When KRu2P2 (space group I4/mmm) is calculated with r2SCAN+rVV10, the volume of the conventional unit cell (Z = 2) is 196.8 Å³. We ran r2SCAN on V$_4$Fe$_5$Ga (space group P4/mmm, tetragonal) (remark: doubtful) and found that its cell volume V (Z = 1) is 126.0 Å³. We ran r2SCAN on Ba$_2$Ag$_3$GaAl$_4$ (space group P-4m2, tetragonal) and found that its cell volume V (Z = 1) is 234.7 Å³ and its volume per atom is 23.47 Å³. When Sr$_2$Ag$_2$MgO$_2$Se$_2$ (space group I4/mmm, tetragonal) is calculated with HSE06, the unit-cell volume (18 atoms) is 333.3 Å³ and the volume per atom is 18.52 Å³. We ran r2SCAN+U on Mg14FeAlO16 (space group Pmmm) and found that its conventional cell volume (Z = 1) is 297.6 Å³. When Nb2MoPt (space group P4/mmm) is calculated with LDA, the cell volume (Z = 1) is 64.51 Å³. When Mg$_3$Cu$_2$ (space group P-3m1, trigonal) is calculated with r2SCAN, the volume of the conventional unit cell (5 atoms) is 89.90 Å³. When Cd$_2$HgZnSTe$_3$ (space group Amm2, orthorhombic) is calculated with PBEsol, the unit-cell volume is 482.2 Å³, the number of formula units Z is 2 and the volume per atom is 30.14 Å³.